1. InOI in Pmmn: r²SCAN+rVV10 density 5.91 g/cm³, energy above competing phases 35 meV/atom, cohesive energy 3.61 eV/atom